First-principles data

Crystal	Theory	Remark	Electronic dielectric constant	εs
amorphous Si82Ge10Ca8 oxide	r²SCAN+rVV10	a learned potential made the glass; the cells have voids	2.28	4.70
amorphous Ga-Zn-O (cation ratio Ga:Zn = 50:50)	r²SCAN+rVV10	a learned potential made the glass	3.76	11.7